Calculated properties

## RuNi [R-3m]
PET-OMat-S (machine-learned potential) results
unit cell volume (hexagonal axes): 74.77 Å³
number of formula units Z: 3
volume per atom: 12.46 Å³

## B-Nb₂O₅
DFT-PBE results
unit cell volume: 348.5 Å³
number of formula units Z: 4